Computed values

cubic In2O3, C–Mo complex (CO–MoIn) / r2SCAN (remark: C_O–Mo_In(+6) has rearranged away from the named sites; C_O–Mo_In(+6) may not be converged; the host may rearrange around C_O–Mo_In(+6); a level of C_O–Mo_In may be missing) / (+6/+3) level relative to the valence band maximum 0.34 eV
monoclinic Sn2Cd2SbP3 in No. 5, In on the Cd site (InCd) / r²SCAN+rVV10 with HSE06 band edges / (+1/0) level relative to the valence band maximum 0.80 eV / (+1/0) level's depth below the conduction band minimum 0.01 eV
zircon-type ScVO4 in I41/amd, O vacancy / DD-RSH-CAM (remark: further charges may be stable) / (+1/0) level relative to the valence band maximum 4.09 eV / (+1/0) level's depth below the conduction band minimum 1.54 eV
cubic RuVAs in No. 216, S on the As site (S_As) / r²SCAN with HSE06 band edges (remark: further charges may be stable) / (+1/0) level relative to the valence band maximum 1.16 eV / (+1/0) level's depth below the conduction band minimum 0.01 eV
orthorhombic-I HfO2 in Pbca, Ni on Hf's site / HSE06 / (+4/+1) level relative to the valence band maximum 0.75 eV / (+4/+1) level's depth below the conduction band minimum 5.22 eV / (-1/-2) level relative to the valence band maximum 1.31 eV / (-1/-2) level's depth below the conduction band minimum 4.66 eV / (-2/-3) level relative to the valence band maximum 5.39 eV / (-2/-3) level's depth below the conduction band minimum 0.57 eV
perovskite RhBiO3, O vacancy defect (VO), on the 8d position, fractional coordinates 0.19, 0.54, 0.67 / HSE06 / (0/-1) level relative to the valence band maximum 0.72 eV / (0/-1) level's depth below the conduction band minimum 0.99 eV / (-1/-2) level relative to the valence band maximum 1.67 eV / (-1/-2) level's depth below the conduction band minimum 0.04 eV
orthorhombic InBiBa2S5 in No. 36, Bi-on-Ba antisite (BiBa), on the 4a site, fractional coordinates 0, 0.11, 0 / r²SCAN+rVV10 with HSE06 band edges / (+1/0) level relative to the valence band maximum 1.91 eV / (+1/0) level's depth below the conduction band minimum 0.37 eV
tetragonal AlCd2AgTe4 in No. 121, Cd-on-Ag antisite (CdAg) / r²SCAN+rVV10 with HSE06 band edges / (+1/0) level relative to the valence band maximum 1.81 eV / (+1/0) level's depth below the conduction band minimum 0.02 eV